{"formula": "NiAs-type SnCu", "sg": "P63/mmc", "case": "at 4 GPa", "xc": "r²SCAN", "lowest q = 0 optical phonon frequency ν_opt (minus sign if imaginary) [cm^-1]": 120.3}